Simulation summary

r2SCAN gives rhodium platinum germanide (Rh2PtGe3) in Pnma, no. 62 a unit cell volume of 372.5 Å³ and a number of atoms in the cell of 24.
vdW-DF-cx gives LaRh in Cmcm a cell volume of 181.8 Å³ and a number of atoms in the cell of 8.
PET-OMat-S (machine-learned potential) gives FePtNi2 intermetallic in R-3m, no. 166 a conventional cell volume (hexagonal axes, Z = 3) of 150.4 Å³.
HSE06 predicts that barium tin oxide (BaSn2O5) in P-1, no. 2 has a volume of the conventional unit cell (16 atoms) of 261.1 Å³ and a volume per atom of 16.32 Å³.
PET-OMat-S (machine-learned potential) predicts that TiNbGe2Si2 in F222 has a volume of the conventional unit cell of 369.1 Å³ and a number of atoms in the cell of 24.
r2SCAN+D3(BJ) gives PAt3 in R-3 a unit cell volume (hexagonal axes, 24 atoms) of 985.0 Å³.
r2SCAN predicts that yttrium vanadium technetium oxide (Y7V8TcO32) in I-4, no. 82 has a unit cell volume of 1119 Å³ and a number of formula units Z of 2.
LDA predicts that Rb2LiIrCl6 in I4/m has a cell volume V of 438.1 Å³ and a number of atoms in the cell of 20.
r2SCAN predicts that Ba6RhPdAu intermetallic in P-31c, no. 163 has a volume of the conventional unit cell (Z = 2) of 806.0 Å³.
MS0 gives Hf7Mo in P4/mmm a unit cell volume (Z = 1) of 166.1 Å³.
r2SCAN predicts that Ga4AsSb3 in R3m has a cell volume V (hexagonal axes, 24 atoms) of 655.7 Å³ and a volume per atom of 27.32 Å³.
r2SCAN+rVV10 gives AsS4Sc5 in Immm, no. 71 a cell volume of 361.8 Å³ and a number of atoms in the cell of 20.